CaLaMgZn (F-43m, cubic) was studied in r2SCAN, where its cell volume (16 atoms) equals 451.0 Å³ and its volume per atom equals 28.19 Å³.

Within PBEsol, Be₄CdSnS₆ (P2/m, monoclinic) is found to have a cell volume of 179.6 Å³ and a number of atoms in the cell of 12.

TiCr2Ir3 (P4/mmm) was studied in r2SCAN, where its cell volume equals 85.02 Å³ and its number of atoms in the cell equals 6.

Within r2SCAN, BiGa₂S₄ (P4/nnc, tetragonal) is found to have a cell volume (28 atoms) of 698.6 Å³ and a volume per atom of 24.95 Å³.

Within r2SCAN+SOC, Zr₃W (Pm-3n, cubic) is found to have a cell volume of 165.4 Å³ and a number of atoms in the cell of 8.

ReNi₇ (Fm-3m, cubic) was studied in PBEsol, where its cell volume (Z = 4) equals 348.8 Å³ and its volume per atom equals 10.90 Å³.

La2YLuO6 (P21/c) was studied in r2SCAN, where its cell volume equals 299.0 Å³, its number of atoms in the cell equals 20 and its volume per atom equals 14.95 Å³.

TiSiO₄ (I4₁/amd, tetragonal) was studied in r2SCAN, where its cell volume (24 atoms) equals 232.3 Å³ and its volume per atom equals 9.680 Å³.

Within PBEsol, LiAu2 (P6/mmm) (remark: doubtful) is found to have a cell volume of 50.90 Å³ and a number of formula units Z of 1.

Within PBE, Cs₂SnBr₃I₃ (Fmm2, orthorhombic) is found to have a cell volume of 1601 Å³ and a number of atoms in the cell of 36.

BaSrMn2O6 (P-6m2) was studied in PBEsol, where its cell volume equals 128.9 Å³ and its number of formula units Z equals 1.

Within r2SCAN+rVV10, Ca₂LaRu (Cmcm, orthorhombic) is found to have a cell volume (Z = 4) of 498.1 Å³.

Within r2SCAN+rVV10, C₃₂H₃₀N₄O₄ (P-1, triclinic) is found to have a cell volume (70 atoms) of 660.8 Å³.

Within PBE, Sc₃Co₄Al (I4/mmm, tetragonal) is found to have a cell volume of 227.5 Å³ and a number of formula units Z of 2.

CaBe₂P₂ (C2/m, monoclinic) was studied in PBE, where its cell volume equals 160.2 Å³ and its number of atoms in the cell equals 10.

Cd₂BeTe₃ (Pna2₁, orthorhombic) was studied in r2SCAN+rVV10, where its cell volume equals 717.1 Å³, its number of atoms in the cell equals 24 and its volume per atom equals 29.88 Å³.

HfZrSe₄ (C2/m, monoclinic) was studied in PBE+D3(BJ), where its cell volume equals 290.9 Å³ and its number of formula units Z equals 2.

CdZn₃S₃Se (P3m1, trigonal) was studied in PET-OMat-S (machine-learned potential), where its cell volume equals 179.9 Å³ and its number of formula units Z equals 1.

Within r2SCAN, Fe₆BP₂ (P-62m, hexagonal) is found to have a cell volume (Z = 1) of 93.51 Å³ and a volume per atom of 10.39 Å³.

CaMnF6 (R-3m) was studied in PBEsol, where its cell volume (hexagonal axes) equals 275.5 Å³ and its number of formula units Z equals 3.

Within PBEsol, CsLaO₂ (R3m, rhombohedral) is found to have a cell volume (hexagonal axes, 12 atoms) of 247.2 Å³.

MoCo₃Si₅ (I-4m2, tetragonal) was studied in AM05, where its cell volume (18 atoms) equals 234.9 Å³ and its volume per atom equals 13.05 Å³.

Within r2SCAN+rVV10, AlVSeS3 (P1) is found to have a cell volume (78 atoms) of 1561 Å³.

Se₈S (C2, monoclinic) was studied in r2SCAN+rVV10, where its cell volume (18 atoms) equals 479.2 Å³.